crystal, symmetry, system, method, remark, result, observed
ordered GeSe0.25Te0.75, Pm, -, r2SCAN+rVV10, -, calculated bandgap energy 0.32 eV, -
Zr5TiRh6, C2/m, -, r2SCAN, -, calculated bandgap energy 0.00 eV, -
barium tetragermanate (BaGe4O9), P321, -, r2SCAN, signs depend on the cell's orientation, lattice contribution to the linear electro-optic coefficient r11 0.29 pm/V; lattice contribution to the linear electro-optic coefficient r41 0.29 pm/V, -
zinc silicate-III, Pnma, [001]–[010] shear strain: +3%, PET-OMat-S+D3(BJ) (machine-learned potential), -, lowest ω_opt(Γ) (< 0 if imaginary) 67.90 cm⁻¹, -
CaAgSi, P-6m2, -, r2SCAN, -, intensity reflection coefficient at 450 nm 52 %; intensity reflection coefficient at 550 nm 55 %; intensity reflection coefficient at 633 nm 49 %; intensity reflection coefficient at 650 nm 48 %, -
La2Rh3IrGa4, P-4m2, -, r2SCAN, -, elastic shear modulus 36.2 GPa; E-modulus 99.3 GPa; Poisson ratio (ν) 0.37; crystallographic density D_x 9.32 g cm⁻³; K 129 GPa; A^U 0.06, -
B1 sodium fluoride, -, -, PBEsol, -, elastic constant C33 102 GPa; elastic constant C44 27.2 GPa; elastic constant C66 27.2 GPa, "C44 28.99 GPa (NaCl structure, single crystal, 4.2 K, adiabatic)"
P-4m2 CdZnTe2(100) [zincblende (110)] on C2/m Zn2V2O7(021), -, -, r2SCAN+rVV10 with HSE06 band edges, -, E_v(CdZnTe2) - E_v(Zn2V2O7) 2.81 eV; E_c(CdZnTe2) - E_c(Zn2V2O7) 0.89 eV, -
Li2SrCrN3, Pbca, -, r2SCAN, -, strontium electric field gradient (V_zz) -7.35 ×10²¹ V/m²; η_Q(Sr) 0.22; magnitude of the Sr quadrupole coupling constant 54.2 MHz; highest ν_NQR(Sr) 8.99 MHz; chromium electric field gradient (V_zz) -3.67 ×10²¹ V/m²; η_Q(Cr) 0.59, -
Ba8Zn2In3, P2/m, -, r2SCAN, -, average Bader volume of Ba 37.5 Å^3; average Bader volume of Zn 44.5 Å^3; average Bader volume of In 49.7 Å^3, -
AgTaP2O6(P2O7), P212121, -, r2SCAN, -, elastic stiffness constant C11 82.7 GPa; elastic stiffness constant C12 19.4 GPa; elastic stiffness constant C13 24.9 GPa; elastic stiffness constant C22 133 GPa; elastic stiffness constant C23 5.6 GPa; elastic stiffness constant C33 43.1 GPa, -
Ca4RhCu, C2/c, -, r2SCAN, -, elastic stiffness constant C11 61.5 GPa; elastic stiffness constant C12 13.4 GPa; elastic stiffness constant C13 19.2 GPa; elastic stiffness constant C22 56.8 GPa; elastic stiffness constant C23 19.1 GPa; elastic stiffness constant C33 63.0 GPa, -
monolayer MoSe2 in contact with Ni(100), -, -, r2SCAN+rVV10 with HSE06 band edges, "this method failed a lab check: a barrier's change between two contacts, against spectra", n-SBH 0.812 eV; p-SBH 0.994 eV, -
SrAu6Ge4, I-42m, -, r2SCAN, -, Sr 4d PDOS at E_F (states/eV/Sr atom) 0.25; Au 5d PDOS at E_F (states/eV/Au atom) 0.073; Ge 4s PDOS at E_F (states/eV/Ge atom) 0.044; Ge 4p PDOS at E_F (states/eV/Ge atom) 0.33, -
BeIn2S4, I-42m, -, BSE on r2SCAN, -, Be K-edge XLD 8.36 Mb; energy of the first Be K-edge peak below the conduction band minimum (BSE) -2.0 eV, -
CeUO5, C2/c, -, HSE06, -, calculated minimum direct energy gap 3.34 eV; calculated band-gap energy (incl. SOC) 2.83 eV; calculated SOC-corrected minimum direct gap 3.01 eV, -
LiMgCrF6, P-31c, -, r2SCAN+U, -, electron effective mass in the ab plane 25 m0; conduction-band effective mass along c 11 m0, -
HfZrAsP, P-6m2, "(11-20)-oriented surface, film 7.4 angstroms in thickness", HSE06, doubtful: it includes the strain energy of another functional's geometry, surface formation energy 1.75 J/m², -
K2CePuO4, P2/m, -, r2SCAN+U, -, convex hull distance ΔE_hull 0.0 meV/atom; crystallographic density D_x 6.16 g cm⁻³, -
AlInGa2N2As2, Pm, +3% (001) biaxial strain, r2SCAN+SOC, -, E(ε) − E(0) 19.95 meV/atom; mean biaxial stress (tension positive) 5.993 GPa, -
BeAs2, C2/c, at 8 GPa, revPBE0, -, calculated direct band gap 1.781 eV, -
V2MoRu, P4/mmm, -, r2SCAN, -, bulk modulus K 258 GPa, -
ZrGa2, Cmmm, "hafnium-for-zirconium substitution (Hf_Zr), 25% Hf-doped", LDA (VWN), "doubtful: the k-mesh, or the interpolation on it, may be too coarse", N(E) within ~0.4 eV of E_F 0.354 states/eV per atom, -
C3H9ClN4O7, P-1, -, r2SCAN+rVV10 shifted to the HSE06 gap, -, refractive index n (λ → ∞) 1.68; ε_∞ 2.83; real part of the complex refractive index at 589 nm 1.71; Δn (long-wavelength limit) 0.031; Δn at 589 nm 0.033; Abbe number 30, -